With r2SCAN, we obtain for Ca2Ir2InGe3 in Cm a spectral reflectance R(λ) at 450 nm of 41 %, a spectral reflectance R(λ) at 550 nm of 45 %, a spectral reflectance R(λ) at 633 nm of 49 % and a spectral reflectance R(λ) at 650 nm of 50 %.

With r2SCAN, we obtain for In$_{2}$Ca$_{2}$Sr$_{2}$N in I4$_{1}$/amd a spectral reflectance R(λ) at 450 nm of 42 %, a spectral reflectance R(λ) at 550 nm of 48 %, a spectral reflectance R(λ) at 633 nm of 54 % and a spectral reflectance R(λ) at 650 nm of 54 %.

Calculations on Ag$_{2}$Mg in Cmcm with r2SCAN yield a spectral reflectance R(λ) at 450 nm of 65 %, a spectral reflectance R(λ) at 550 nm of 79 %, a spectral reflectance R(λ) at 633 nm of 87 % and a spectral reflectance R(λ) at 650 nm of 88 %.

Calculations on Zr$_{6}$C$_{2}$NS$_{3}$ in C2/m with r2SCAN yield a spectral reflectance R(λ) at 450 nm of 34 %, a spectral reflectance R(λ) at 550 nm of 42 %, a spectral reflectance R(λ) at 633 nm of 53 % and a spectral reflectance R(λ) at 650 nm of 54 %.

Calculations on Ca2Au3ZnSn4 in P-4m2 with r2SCAN yield a spectral reflectance R(λ) at 450 nm of 54 %, a spectral reflectance R(λ) at 550 nm of 54 %, a spectral reflectance R(λ) at 633 nm of 52 % and a spectral reflectance R(λ) at 650 nm of 52 %.

With r²SCAN+rVV10, we obtain for AuY$_{2}$Te in Cmcm a spectral reflectance R(λ) at 450 nm of 28 %, a spectral reflectance R(λ) at 550 nm of 34 %, a spectral reflectance R(λ) at 633 nm of 43 % and a spectral reflectance R(λ) at 650 nm of 44 %.

Calculations on Au$_{3}$GeSb$_{2}$ in I4/mmm with r2SCAN yield a spectral reflectance R(λ) at 450 nm of 81 %, a spectral reflectance R(λ) at 550 nm of 80 %, a spectral reflectance R(λ) at 633 nm of 82 % and a spectral reflectance R(λ) at 650 nm of 82 %.

With r²SCAN+rVV10, we obtain for In$_{2}$Hg$_{2}$ClF in Pmc2$_{1}$ a spectral reflectance R(λ) at 450 nm of 50 %, a spectral reflectance R(λ) at 550 nm of 49 %, a spectral reflectance R(λ) at 633 nm of 49 % and a spectral reflectance R(λ) at 650 nm of 48 %.

Calculations on AgFe$_{4}$Hf in F$\bar{4}$3m with r2SCAN yield a spectral reflectance R(λ) at 450 nm of 51 %, a spectral reflectance R(λ) at 550 nm of 57 %, a spectral reflectance R(λ) at 633 nm of 60 % and a spectral reflectance R(λ) at 650 nm of 61 %.

Calculations on In$_{3}$Au$_{12}$Mg in P4/mmm with r2SCAN yield a spectral reflectance R(λ) at 450 nm of 60 %, a spectral reflectance R(λ) at 550 nm of 67 %, a spectral reflectance R(λ) at 633 nm of 75 % and a spectral reflectance R(λ) at 650 nm of 76 %.

Calculations on CaAl2Si2 in P-3m1 with r2SCAN yield a spectral reflectance R(λ) at 450 nm of 52 %, a spectral reflectance R(λ) at 550 nm of 47 %, a spectral reflectance R(λ) at 633 nm of 43 % and a spectral reflectance R(λ) at 650 nm of 43 %.

Calculations on FeScSi in I4/mmm with r2SCAN yield a spectral reflectance R(λ) at 450 nm of 41 %, a spectral reflectance R(λ) at 550 nm of 46 %, a spectral reflectance R(λ) at 633 nm of 51 % and a spectral reflectance R(λ) at 650 nm of 52 %.

With r²SCAN+rVV10, we obtain for SnAg$_{3}$Te$_{3}$ in R$\bar{3}$ a spectral reflectance R(λ) at 450 nm of 46 %, a spectral reflectance R(λ) at 550 nm of 46 %, a spectral reflectance R(λ) at 633 nm of 45 % and a spectral reflectance R(λ) at 650 nm of 44 %.

Calculations on Rh$_{3}$Np in Pm$\bar{3}$m with r2SCAN yield a spectral reflectance R(λ) at 450 nm of 42 %, a spectral reflectance R(λ) at 550 nm of 57 %, a spectral reflectance R(λ) at 633 nm of 65 % and a spectral reflectance R(λ) at 650 nm of 65 %.

With r2SCAN, we obtain for Sn$_{2}$InSc in P4/mmm a spectral reflectance R(λ) at 450 nm of 54 %, a spectral reflectance R(λ) at 550 nm of 64 %, a spectral reflectance R(λ) at 633 nm of 70 % and a spectral reflectance R(λ) at 650 nm of 70 %.

Calculations on MnW$_{3}$Ta$_{4}$ in P4/mmm with r2SCAN yield a spectral reflectance R(λ) at 450 nm of 52 %, a spectral reflectance R(λ) at 550 nm of 51 %, a spectral reflectance R(λ) at 633 nm of 54 % and a spectral reflectance R(λ) at 650 nm of 55 %.